Calculated properties

formula  symmetry  system  method  remark  result
Cu₂HgGeTe₂S₂  Fmm2  -  DFT (r2SCAN)  -  modulus of elasticity in shear 21.6 GPa; tensile modulus 57.7 GPa; transverse contraction ratio 0.33; density 6.18 g/cm3; bulk modulus −V(∂P/∂V) 57.9 GPa
NaSrAs  P6̄2m  -  r2SCAN + spin-orbit coupling  -  Seebeck coefficient at zero doping and T = 900 K -605 μV/K
Ba2Au4AlSi3  P-4m2  -  DFT (r2SCAN)  -  ε2^inter(0.5 eV) 45; ε2^inter(0.75 eV) 33; ε2^inter(1 eV) 19; ε2^inter(1.25 eV) 17; ε2^inter(1.5 eV) 16; ε2^inter(2 eV) 15
FeCo₂Al₄  I4/mmm  -  DFT (r2SCAN)  -  L* value 78; CIELAB a* 2; colour coordinate b* 7; CIELAB chroma C* 7
hexagonal Tb(101̄0) contact to hexagonal Si₃N₄(101̄0)  -  -  r2SCAN+rVV10 with HSE06 band edges  this method failed a lab check: a barrier's change between two metals on one substrate; 4f levels left out  n-type barrier height 3.40 eV; p-type barrier height 2.39 eV
Cu2CmO4  I41/a  -  r2SCAN shifted to the HSE06 gap  -  computed absorption onset relative to the band gap 0.02 eV; threshold energy for direct absorption of 10 per micrometer 1.88 eV; optical absorption coefficient for vertical transitions at a wavelength of 589 nm 34 per μm; ideal solar cell efficiency for a 0.5 μm thick absorber with direct absorption only 26.6 %
Mn₂(SO₄)₃  R3̄  T = 300 K  r2SCAN+U  -  percentage ratio of third-order to harmonic forces under classical thermal sampling 14
La2BiO5  P21/c  electrons  r2SCAN + spin-orbit coupling  The undoped crystal's own electrons and holes change the coefficient by 10 μV/K or more up to 10²⁰ per cm³ at 300 K, up to 10²⁰ at 600 K and up to 10²¹ at 900 K, and the second set's often at heavier doping and lower temperature too. Those values hang on the gap, and on giving electrons and holes the same relaxation time. r2SCAN usually makes a gap too narrow. HSE06 gives these bands a gap of 0.11 eV  900 K Seebeck coefficient when doped to 1e+18 carriers per cubic centimeter -2 μV/K; 900 K Seebeck coefficient when doped to 1e+19 carriers per cubic centimeter -4 μV/K; 900 K Seebeck coefficient when doped to 1e+20 carriers per cubic centimeter -18 μV/K; 900 K Seebeck coefficient when doped to 1e+21 carriers per cubic centimeter -67 μV/K